orthorhombic Zn3PtSr2 (space group Fmmm), (110) face by r2SCAN => work function 3.06 eV
trigonal ordered Zr1.5Ti0.5CSe (space group P3m1) by r2SCAN => heat of formation -1.33 eV/atom